Calculated properties

| Formula | Space group | Case | Functional | Remark | Result |
|---|---|---|---|---|---|
| LaPd3Sb2 | C2/m, No. 12 | - | r²SCAN | - | convex hull distance ΔE_hull 0.0 meV atom⁻¹; crystal binding energy relative to isolated atoms 4.44 eV atom⁻¹; density of states at the Fermi level 0.39 per eV per atom; Sommerfeld parameter γ from the bare DOS at EF 5.46 mJ/(mol K²); theoretical density 9.12 g cm⁻³; formation energy with SOC -0.876 eV atom⁻¹ |
| Li3ZnGa | P21/m, No. 11 | - | r²SCAN | - | convex hull distance ΔE_hull 5 meV atom⁻¹; crystal binding energy relative to isolated atoms 2.08 eV atom⁻¹; density of states at the Fermi level 0.23 per eV per atom; Sommerfeld parameter γ from the bare DOS at EF 2.75 mJ/(mol K²); theoretical density 3.47 g cm⁻³ |
| Au4Al with 6/16 of the Au sublattice occupied by Ni | - | - | r²SCAN | it fails the test of stability | volume change on formation from the elements -3.43 %; heat of formation (ΔH_form) -0.205 eV/atom; E_hull (compound itself excluded from the hull) 0.086 eV/atom |
| In3GaBi4 | P-43m | - | r²SCAN+rVV10 | - | convex hull distance ΔE_hull 85 meV atom⁻¹; crystal binding energy relative to isolated atoms 2.59 eV atom⁻¹; density of states at the Fermi level 0.55 per eV per atom; Sommerfeld parameter γ from the bare DOS at EF 10.48 mJ/(mol K²); theoretical density 8.02 g cm⁻³; formation energy with SOC 0.055 eV atom⁻¹ |
| double perovskite Ba2YIrO6 | - | - | r²SCAN | - | Cv(50 K) 49 J/(mol K); Cv(100 K) 108 J/(mol K); Cv(200 K) 176 J/(mol K); Cv(298 K) 207 J/(mol K); Cv(600 K) 237 J/(mol K); Cv(1000 K) 245 J/(mol K) |
| Ti3Ni7 | C2/m, No. 12 | - | r²SCAN | - | convex hull distance ΔE_hull 47 meV atom⁻¹; crystal binding energy relative to isolated atoms 5.07 eV atom⁻¹; density of states at the Fermi level 0.55 per eV per atom; Sommerfeld parameter γ from the bare DOS at EF 13.0 mJ/(mol K²); theoretical density 7.81 g cm⁻³ |
| TiCo | Pm-3m | +1% biaxial strain in the (110) plane | PBEsol+DMFT | - | Sommerfeld constant 9.778 mJ/(mol K²) |
| Fe5O8 | P43212, No. 96 | element: Fe | r²SCAN+U, harmonic | - | ratio of upper to lower edge of the lowest phonon band gap (r2SCAN+U, 1 if no gap) 1.05; E_ZPE (r²SCAN+U) 67.3 meV atom⁻¹; S_vib (298 K, r2SCAN+U) 234 J/(mol K); r2SCAN+U iron phonon band center 260 cm-1; Fe mean force constant ⟨F⟩ from r2SCAN+U 286 N/m; 1D u_rms(Fe) at 0 K (r2SCAN+U) 0.0393 Å |
| Al2Se5 | I4/m, No. 87 | - | PBEsol | - | constant-pressure heat capacity at 300 K 162.05 J/(mol K); entropy at 298.15 K 239.89 J/(mol K); mean long-wavelength refractive index 3.200 |
| CaMgCu2Ga2 | P-3m1, No. 164 | - | r²SCAN | - | convex hull distance ΔE_hull 35 meV atom⁻¹; crystal binding energy relative to isolated atoms 3.21 eV atom⁻¹; density of states at the Fermi level 0.34 per eV per atom; Sommerfeld parameter γ from the bare DOS at EF 4.86 mJ/(mol K²); theoretical density 5.04 g cm⁻³ |
| Ca3Ga2Sn2SiO12 | I41/acd, No. 142 | - | r²SCAN | - | S_vib at 50 K 14 J/(mol K); S_vib at 100 K 70 J/(mol K); S_vib at 200 K 216 J/(mol K); S_vib at 298 K 346 J/(mol K); S_vib at 600 K 640 J/(mol K); S_vib at 1000 K 880 J/(mol K) |
| Ni2SnSb | Pmmn | (001) surface, 13.5 Å film | PBEsol+DMFT | - | Sommerfeld constant 6.712 mJ/(mol K²) |
| La4SbAsS2 | P2/m, No. 10 | - | r²SCAN+rVV10 | - | convex hull distance ΔE_hull 34 meV atom⁻¹; crystal binding energy relative to isolated atoms 5.67 eV atom⁻¹; density of states at the Fermi level 0.40 per eV per atom; Sommerfeld parameter γ from the bare DOS at EF 7.44 mJ/(mol K²); theoretical density 5.92 g cm⁻³; formation energy with SOC -2.054 eV atom⁻¹ |
| MnRe3Ga4Si4 | I4mm, No. 107 | -1.5% uniaxial strain parallel to [110] | PBEsol+DMFT | - | Sommerfeld constant 1.48 mJ/(mol K²) |
| Sc10Si3Sb3 | P-62m, No. 189 | - | r²SCAN | - | convex hull distance ΔE_hull 24 meV atom⁻¹; crystal binding energy relative to isolated atoms 4.74 eV atom⁻¹; density of states at the Fermi level 0.67 per eV per atom; Sommerfeld parameter γ from the bare DOS at EF 25.3 mJ/(mol K²); theoretical density 4.40 g cm⁻³; formation energy with SOC -0.867 eV atom⁻¹ |
| Zr4C2O | C2/m, No. 12 | - | r²SCAN | - | convex hull distance ΔE_hull 55 meV atom⁻¹; crystal binding energy relative to isolated atoms 7.26 eV atom⁻¹; density of states at the Fermi level 0.35 per eV per atom; Sommerfeld parameter γ from the bare DOS at EF 5.81 mJ/(mol K²); theoretical density 6.61 g cm⁻³ |